Simulation summary

Task: estimate the r²SCAN+rVV10 with HSE06 band edges result for the point defect Ni(Bi) in Bi2BaO4 (C2/m) (site 4i at 0.43 0 0.74).
Answer: transition level above valence band (+1/0) 0.94 eV, transition level below conduction band (+1/0) 2.77 eV, transition level above valence band (0/-1) 2.02 eV and transition level below conduction band (0/-1) 1.70 eV

Task: estimate the LDA result for Pd2P (Fm-3m) (on the lattice of Cu2P).
Answer: lowest optical phonon at the zone centre (negative if imaginary) 226.7 cm⁻¹

Task: estimate the r²SCAN result for TlAcB2O6 (C2/c).
Answer: nearest neighbours (B–O) 1.34 Å, nearest neighbours (Tl–O) 2.25 Å and nearest neighbours (Ac–O) 2.48 Å

Q: What does r²SCAN give for PtTa4Zr9 (P6_3/mmc)?
A: The unscreened plasma energy of free electrons is 1.86 eV, the least unscreened plasma energy over polarisations is 1.61 eV, the lowest plasmon is 17.54 eV, the plasmonic quality −ε1/ε2 at 633 nm is 0.25, the sunlight absorbed by an opaque piece is 36 % and the daylight through a 10 nm film is 23 %.

Q: What does r²SCAN give for RhPTe (Pbca) (at 300 K)?
A: The frequency below which heat is carried in 100 nm grains (50%) is 89 cm-1 and the frequency below which heat is carried in 100 nm grains (90%) is 145 cm-1.

Task: estimate the r²SCAN result for NaScSe2O6 (Pnma).
Answer: mean Bader charge (Na) 0.91 e, mean Bader charge (Sc) 2.18 e, mean Bader charge (Se) 2.09 e and mean Bader charge (O) -1.21 e

Q: What does r²SCAN with HSE06 band edges give for the point defect H(i) in β-AlAgO2 (in equilibrium with the phases into which the crystal would decompose)?
A: The formation energy with Fermi level at valence band top (charge +1) is -0.16 eV, the formation energy with Fermi level at valence band top (charge 0) is 2.16 eV and the formation energy with Fermi level at valence band top (charge -1) is 5.17 eV.

Task: estimate the r²SCAN+D3 result for Ru3Ba4O10 (Cmce).
Answer: volume 14.6 Å³/atom

Q: What does r²SCAN+rVV10 give for glassy Si0.812N0.188:H (15 at.% H, mass density 2.211 g cm⁻³) (remark: a learned potential made the glass)?
A: The harmonic heat capacity (100 K) is 0.282 J/(g K), the harmonic heat capacity (150 K) is 0.454 J/(g K), the harmonic heat capacity (200 K) is 0.592 J/(g K), the harmonic heat capacity (250 K) is 0.697 J/(g K), the harmonic heat capacity (300 K) is 0.776 J/(g K) and the harmonic heat capacity (400 K) is 0.882 J/(g K).

Task: estimate the r²SCAN+rVV10 result for BiSe2 (C2/m).
Answer: energy above hull 41 meV/atom, cohesive energy 2.97 eV/atom, density 7.27 g/cm³ and formation energy with spin-orbit coupling -0.246 eV/atom

Task: estimate the r²SCAN result for NaZnSO4F (C2/c).
Answer: energy above hull 0.0 meV/atom, cohesive energy 4.17 eV/atom and density 3.65 g/cm³

Task: estimate the r²SCAN result for the (110) surface of Ba4HfTi3O12 (I4mm) (ending in half a plane of O over Ba2Ti2O2, from the bulk band edges).
Answer: surface ionization energy 5.95 eV

Task: estimate the r²SCAN result for AlPO4 (P2_1).
Answer: formation energy -2.85 eV/atom
In the lab, AlPO4 (phase not stated) shows a formation enthalpy of -1733.8 kJ/mol (single crystal, 298 K).

Task: estimate the r²SCAN result for mullite-type Al5O9B (remark: signs depend on the cell's orientation).
Answer: electrons' part of the Pockels coefficient (r23) -0.14 pm/V, electrons' part of the Pockels coefficient (r13) 0.17 pm/V, electrons' part of the Pockels coefficient (r51) 0.17 pm/V, electrons' part of the Pockels coefficient (r42) -0.14 pm/V and electrons' part of the Pockels coefficient (r33) 0.01 pm/V

Task: estimate the r²SCAN+rVV10 result for Fr2AsCl5 (I4mm).
Answer: formation energy -1.62 eV/atom

Q: What does r²SCAN give for SmNaS2 (R-3m) (at 600 K)?
A: The frequency below which heat is carried (50%) is 67 cm-1 and the frequency below which heat is carried (90%) is 117 cm-1.

Q: What does HSE06 give for Ga on Ge's site in Ge(SeO3)2 (P21/c)?
A: The transition level above valence band (0/-1) is 0.70 eV and the transition level below conduction band (0/-1) is 5.13 eV.

Task: estimate the r²SCAN with HSE06 band edges result for a La contact to c-BN(001) (remark: this method failed its lab check).
Answer: electron barrier 4.42 eV and hole barrier 1.36 eV

Q: What does r²SCAN, with independent particles give for SnAlV6 (Pm-3)?
A: The film's extinction coefficient k at 193 nm is 1.81 and the film's refractive index n at 193 nm is 1.61.

Task: estimate the r²SCAN with HSE06 band edges result for interstitial W in Mg3WN4 (Pmn21) (in the growth that favours it most).
Answer: formation energy with Fermi level in mid gap 7.37 eV

Task: estimate the HSE06 result for BiCsSb (C2/m).
Answer: calculated band gap 0.59 eV

Task: estimate the optB86b-vdW result for the point defect Se(Te)^{0} in PtTiSe3Te (P3m1) (24-atom cell).
Answer: density of states within about 0.4 eV of the Fermi level 0.460 states/eV per atom

Q: What does r²SCAN give for CaRh6As4 (P-6m2)?
A: The elastic constant (C11) is 292 GPa, the elastic constant (C12) is 129 GPa, the elastic constant (C13) is 144 GPa, the elastic constant (C33) is 254 GPa and the elastic constant (C44) is 57.7 GPa.

Q: What does HSE06 give for Na2NpF8 (I4/mmm)?
A: The calculated band gap is 3.22 eV.